1. Ag5Ni2F12 (C2/m): r2SCAN+U elastic tensor component C11 97.8 GPa, elastic tensor component C12 56.9 GPa, elastic tensor component C13 33.2 GPa, elastic tensor component C22 111 GPa, elastic tensor component C23 34.9 GPa, elastic tensor component C33 58.7 GPa
2. LaAu6Zn6 (Immm): r²SCAN elastic tensor component C11 158 GPa, elastic tensor component C12 86.2 GPa, elastic tensor component C13 73.7 GPa, elastic tensor component C22 199 GPa, elastic tensor component C23 88.6 GPa, elastic tensor component C33 139 GPa